Calculated properties

DFT-r2SCAN predicts that BaAg₂Ge₂ [I4/mmm] has a root mean square Fermi speed of 0.82 ×10⁶ m/s, a coupling weighted logarithmic mean phonon energy of 11 meV, a coupling weighted root mean square phonon energy of 14 meV, a lambda times mean square phonon energy of 76 meV², a phonon energy below which half of lambda lies of 12 meV and a highest phonon energy of 25 meV.
DFT-r2SCAN predicts that Ag₃BiSe₄ [I4̄2m] has a root mean square Fermi speed of 0.33 ×10⁶ m/s, a coupling weighted logarithmic mean phonon energy of 5.7 meV, a coupling weighted root mean square phonon energy of 9.6 meV, a lambda times mean square phonon energy of 50 meV², a phonon energy below which half of lambda lies of 4.5 meV and a highest phonon energy of 21 meV.
DFT-r2SCAN gives NiGe₂ (nickel digermanide) [Fm3̄m] a root mean square Fermi speed of 0.85 ×10⁶ m/s, a coupling weighted logarithmic mean phonon energy of 14 meV, a coupling weighted root mean square phonon energy of 18 meV, a lambda times mean square phonon energy of 120 meV², a phonon energy below which half of lambda lies of 15 meV and a highest phonon energy of 30 meV.
PBEsol + spin-orbit coupling gives CuAu-type NaBi a root mean square Fermi speed of 1.02 ×10⁶ m/s, a coupling weighted logarithmic mean phonon energy of 6.6 meV, a coupling weighted root mean square phonon energy of 7.7 meV, a lambda times mean square phonon energy of 28 meV², a phonon energy below which half of lambda lies of 6.6 meV and a highest phonon energy of 21 meV.
DFT-r2SCAN predicts that Hf3C2N [Immm] has a root mean square Fermi speed of 0.95 ×10⁶ m/s, a coupling weighted logarithmic mean phonon energy of 35 meV, a coupling weighted root mean square phonon energy of 50 meV, a lambda times mean square phonon energy of 920 meV², a phonon energy below which half of lambda lies of 28 meV and a highest phonon energy of 86 meV.
DFT-r2SCAN predicts that La₅PtSe₄ [I4/mmm] has a root mean square Fermi speed of 0.42 ×10⁶ m/s, a coupling weighted logarithmic mean phonon energy of 7.2 meV, a coupling weighted root mean square phonon energy of 9.8 meV, a lambda times mean square phonon energy of 48 meV², a phonon energy below which half of lambda lies of 7.2 meV and a highest phonon energy of 22 meV.
PBEsol + spin-orbit coupling predicts that Ca₄Ir₇Sb₆ [Im3̄m] has a root mean square Fermi speed of 0.23 ×10⁶ m/s, a coupling weighted logarithmic mean phonon energy of 13 meV, a coupling weighted root mean square phonon energy of 15 meV, a lambda times mean square phonon energy of 91 meV², a phonon energy below which half of lambda lies of 13 meV and a highest phonon energy of 31 meV.
PBEsol + spin-orbit coupling predicts that ThAu₂Al₂ [P4/nmm] has a root mean square Fermi speed of 0.54 ×10⁶ m/s, a coupling weighted logarithmic mean phonon energy of 11 meV, a coupling weighted root mean square phonon energy of 17 meV, a lambda times mean square phonon energy of 100 meV², a phonon energy below which half of lambda lies of 9.3 meV and a highest phonon energy of 44 meV.